Simulation summary

| compound | symmetry | method | bulk modulus B<sub>0</sub> [GPa] | experiment |
|---|---|---|---|---|
| Mg3Ag4In | P4/mmm | DFT (r2SCAN) | 75 | - |
| Pd2GeSi | P21/m | DFT (r2SCAN) | 147 | - |
| Ca3VO4 | I4/mmm | r²SCAN+U | 130 | - |
| Nd<sub>2</sub>Co<sub>2</sub>In | P4/mbm | DFT (r2SCAN) | 64 | - |
| LaAgAl5 | P4/mmm | DFT (r2SCAN) | 71 | - |
| LiGaCr<sub>4</sub>Se<sub>8</sub> | F-43m | DFT (r2SCAN) | 66 | - |
| CoScO<sub>3</sub> perovskite | - | r²SCAN+U | 238 | - |
| BiNbO<sub>4</sub> (bismuth niobate) | Pnna | DFT (r2SCAN) | 88 | - |
| GdVO3 | Pnma | r²SCAN+U | 194 | - |
| LaAuGe | P63mc | r²SCAN+rVV10 | 90 | - |
| Nb2MoSi6 | C222 | DFT-PBEsol | 197 | - |
| Zn<sub>2</sub>In<sub>2</sub>F<sub>7</sub> | C2/m | DFT (r2SCAN) | 65 | - |
| LaCu<sub>4</sub>Au | F-43m | DFT (r2SCAN) | 114 | - |
| C<sub>15</sub>H<sub>12</sub>O<sub>2</sub>S | P-1 | r²SCAN+rVV10 | 12 | - |
| Rb2CdPb | Cmcm | DFT (r2SCAN) | 13 | - |
| CsFeO2 | Fd-3m | r²SCAN+U | 82 | - |
| Ti<sub>3</sub>SiN<sub>2</sub> | P6<sub>3</sub>/mmc | DFT (r2SCAN) | 219 | - |
| cubic BaSnO3 | Pm-3m | PET-OMat, Reuss's bound at 300 K, on a structure that the potential relaxed and DFT didn't | 126 | bulk modulus = 146 GPa (cubic, ceramic) |
| C12H18BaN8O10 | C2 | r²SCAN+rVV10 | 27 | - |
| CdHgZn<sub>2</sub>S<sub>4</sub> | Ama2 | PET-OMAD-S (machine-learned potential) | 67 | - |
| Mg<sub>2</sub>Pt<sub>2</sub>Zn | Immm | DFT (r2SCAN) | 115 | - |
| AgTi<sub>4</sub>Se<sub>8</sub> | R-3m | DFT (r2SCAN) | 38 | - |
| Bi<sub>5</sub>CuS<sub>8</sub> | C2 | DFT (r2SCAN) | 44 | - |
| Sc<sub>2</sub>MgPd<sub>4</sub>Sn | R-3m | DFT (r2SCAN) | 124 | - |
| ScBi3Se2Te4 | Pm | SevenNet-0+D3(BJ) (machine-learned potential) | 34 | - |
| ZnMnSe<sub>2</sub> | P3m1 | DFT (r2SCAN) | 58 | Zn0.5Mn0.5Se (alloy): bulk modulus = 55 GPa (ultrasonic) |
| Mg<sub>3</sub>ZnSTe<sub>3</sub> | R3m | DFT-PBEsol | 43 | - |
| Ta<sub>3</sub>PdAg | I4mm | DFT (r2SCAN) | 192 | - |
| Ca<sub>2</sub>AuSi<sub>3</sub> | Fmmm | DFT (r2SCAN) | 76 | - |
| PdCu4In | F-43m | SevenNet-0 (machine-learned potential) | 131 | - |
| chalcopyrite zinc tin arsenide | I-42d | vdW-DF3-opt2 | 56 | - |
| In<sub>31</sub>TaS<sub>32</sub> | Cm | DFT (r2SCAN) | 29 | - |